Nb$_{5}$SiAs$_{2}$ in I4/mcm, #140 / r2SCAN / modulus of rigidity: 103 GPa / Young's modulus (Y): 264 GPa / lateral contraction ratio ν: 0.28 / theoretical density: 8.20 g/cc / K: 197 GPa / elastic anisotropy index Aᵁ: 0.08
CsRb2KI4 in P2/m / r²SCAN+rVV10 / energy above hull (E$_{hull}$): 21 meV per atom / cohesion energy: 2.86 eV/atom / theoretical density: 3.58 g/cc / formation energy with SOC: -1.695 eV/atom
MgCN$_{2}$ in I-42d, #122, at a temperature of 300 K / r2SCAN / median v$_{g}$ of heat-carrying phonons: 2.8 km/s
barium scandium niobium oxide (Ba$_{3}$Sc$_{2}$NbO$_{9}$) in P-3m1, #164 / r2SCAN / orbital-resolved DOS at E$_{F}$ for Ba 5d (eV⁻¹ per Ba atom): 0.032 / orbital-resolved DOS at E$_{F}$ for Sc 3d (eV⁻¹ per Sc atom): 0.013 / orbital-resolved DOS at E$_{F}$ for Nb 4d (eV⁻¹ per Nb atom): 0.006 / orbital-resolved DOS at E$_{F}$ for O 2p (eV⁻¹ per O atom): 0.47